First-principles data

| formula | symmetry | functional | result |
|---|---|---|---|
| BaGa2Ge2 | P-3m1 | SevenNet-l3i5 (machine-learned potential) | conventional cell volume (Z = 1) 128.3 Å³ |
| Mo2B3 | Cmcm | MACE-MPA-0 (machine-learned potential) | conventional cell volume 188.4 Å³; number of atoms in the cell 20 |
| NaMoO3 | Pm-3m | r2SCAN meta-GGA | conventional cell volume (5 atoms) 57.75 Å³; volume per atom 11.55 Å³ |
| chromium(IV) oxide (CrO2) | Pnma | r²SCANh | conventional cell volume 124.1 Å³; number of formula units Z 4 |
| Zn4SSeTe2 | P-4m2 | r2SCAN meta-GGA | conventional cell volume 197.4 Å³; number of formula units Z 1; volume per atom 24.68 Å³ |
| Mn2CoGeN | P4/mmm | r2SCAN meta-GGA | conventional cell volume 60.45 Å³; number of atoms in the cell 5; volume per atom 12.09 Å³ |
| Zr3Al2N | P4132 | r2SCAN meta-GGA | conventional cell volume 402.7 Å³; number of atoms in the cell 24 |
| NiAl2 | Fm-3m | DFT-LDA | conventional cell volume (12 atoms) 174.2 Å³ |
| Sc3CoIn2 | P4/mmm | HSE06 hybrid DFT | conventional cell volume 122.7 Å³; number of atoms in the cell 6 |
| ZrFe4As2 | P42/mnm | r2SCAN meta-GGA | conventional cell volume 197.5 Å³; number of atoms in the cell 14 |
| Ca2Ni5O8 | Immm | PBE+U | conventional cell volume 329.4 Å³; number of formula units Z 2 |
| ScPtAgAl | F-43m | MACE-MPA-0 (machine-learned potential) | conventional cell volume (16 atoms) 272.2 Å³; volume per atom 17.01 Å³ |